[rMS-RPBEl] LuScTe₂ (P3̄m1, no. 164) (remark: doubtful: the cell isn't fully relaxed): unit-cell volume (Z = 4) = 421.6 Å³
[GFN1-xTB (tight binding)] wurtzite AlAs (P6₃mc, no. 186): volume of the unit cell = 86.74 Å³, number of formula units Z = 2, volume per atom = 21.69 Å³
[Stillinger-Weber (force field)] Cd₂Zn₂SSe₃ (Pm, no. 6): volume of the unit cell = 195.4 Å³, number of formula units Z = 1
[PET-MAD-S 1.6 (machine-learned potential)] Cd₂Hg₆SeSTe₆ (R3m, no. 160): unit cell volume (hexagonal axes) = 1604 Å³, number of formula units Z = 3
[r2SCAN] Ca₃HgN (Pm3̄m, no. 221): unit-cell volume = 116.2 Å³, number of atoms in the cell = 5
[r2SCAN] AgF (I4̄m2, no. 119): volume of the unit cell = 58.84 Å³, number of atoms in the cell = 4, volume per atom = 14.71 Å³
[PBEsol] HfSc₂Pt₂Ag₃ (Amm2, no. 38): unit cell volume (Z = 2) = 293.8 Å³
[HISS] W₂RuPt₉ (P4/mmm, no. 123): unit cell volume (12 atoms) = 179.1 Å³
[r2SCAN+rVV10] MnVF4 (Cmmm): unit cell volume (12 atoms) = 150.5 Å³
[r2SCAN] NaBeAlF₆ (P3̄1c, no. 163): unit cell volume = 189.0 Å³, number of formula units Z = 2
[rigid-ion Morse (force field)] SnGe2O6 (Ima2) (remark: doubtful: it relaxed to a cell whose proportions differ from the given one's by over 8%): unit cell volume = 524.4 Å³, number of atoms in the cell = 36
[r2SCAN+rVV10] KMnSb (P4/nmm, no. 129): unit cell volume (6 atoms) = 173.6 Å³, volume per atom = 28.93 Å³
[PET-OMat-S (machine-learned potential)] GaAl3N2P2 (P3m1): unit-cell volume = 125.1 Å³, number of formula units Z = 1, volume per atom = 15.63 Å³
[r2SCAN] LaAgSe (P4/nmm, no. 129): cell volume V = 172.6 Å³, number of atoms in the cell = 6
[PET-OMAD-S (machine-learned potential)] Cu₂CdSnTe₄ (I4̄, no. 82): unit cell volume (Z = 2) = 473.1 Å³
[r2SCAN] Ba₃Sc₄O₉ (R3̄m, no. 166): unit cell volume (hexagonal axes) = 690.7 Å³, number of formula units Z = 3
[r2SCAN] TiMo (Pm3̄m, no. 221): unit cell volume = 31.48 Å³, number of atoms in the cell = 2
[r2SCAN+D3(BJ)] Pt3SeS3Te2 (P3m1): conventional cell volume = 184.4 Å³, number of formula units Z = 1
[r2SCAN+U] Li6Mn2O7 (C2/c): cell volume (60 atoms) = 505.8 Å³
[MACE-MPA-0 (machine-learned potential)] LaCuS₂ (P3m1, no. 156): unit cell volume = 92.79 Å³, number of formula units Z = 1, volume per atom = 23.20 Å³
[MACE-MPA-0 (machine-learned potential)] Ta₃WGe₄Si₄ (Cm, no. 8): cell volume (24 atoms) = 364.4 Å³, volume per atom = 15.18 Å³
[r2SCAN+U] CeZr₂F₁₁ (Ibam, no. 72): conventional cell volume (Z = 4) = 870.8 Å³
[MACE-MPA-0 (a learned potential that was trained on PBE), at its own relaxed structure and not DFT's] alpha-Ta2C (P-3m1): volume of the unit cell (Z = 1) = 41.46 Å³
[r2SCAN] Cr₂ZnGe (Fm3̄m, no. 225): cell volume V = 233.8 Å³, number of atoms in the cell = 16, volume per atom = 14.61 Å³
[PET-MAD-S 1.6 (machine-learned potential)] ordered Mg₀.₃₇₅Zn₀.₆₂₅O (P3m1, no. 156): volume of the unit cell (16 atoms) = 188.7 Å³
[PBE] Ca3Mg (Pm-3m): unit cell volume = 145.8 Å³, number of atoms in the cell = 4, volume per atom = 36.46 Å³
[PET-OMat-S (machine-learned potential)] Ti₂AgAl₃ (P3m1, no. 156): unit cell volume (6 atoms) = 101.9 Å³
[PET-MAD-S 1.6 (machine-learned potential)] Cd₃Ag₃Sn₂ (Pmm2, no. 25) (remark: doubtful: it relaxed to a cell whose proportions differ from the given one's by over 8%): unit cell volume (8 atoms) = 167.9 Å³
[GFN1-xTB (tight binding)] Al₁₀As₈BiP (P4̄, no. 81): unit cell volume (20 atoms) = 457.7 Å³
[r2SCAN] Sc₂AsS (I4₁/amd, no. 141): unit cell volume (16 atoms) = 306.7 Å³
[rev-vdW-DF2] WSeS (Imm2, no. 44): unit cell volume = 463.7 Å³, number of atoms in the cell = 24
[PBEsol] Ag₅Bi₃Sb₄ (Pmm2, no. 25): conventional cell volume (12 atoms) = 291.0 Å³